Computed values

monoclinic PaH3F9 (space group Cc) by r²SCAN+rVV10 -> minimum H–F interatomic distance 0.98 Å, nearest-neighbour F–F distance 1.95 Å, minimum Pa–F interatomic distance 2.02 Å